DFT results

formula & space group & method & ε_inf & refractive index (RI) & refractive index anisotropy (Δn) & below-bandgap Fresnel reflectance & electronic dipole polarizability [Å³ per formula unit] \\
\hline
Sr2MgTeO6 & C2/m & HSE & 3.35 & 1.83 & 0.007 & 0.086 & 13.0 \\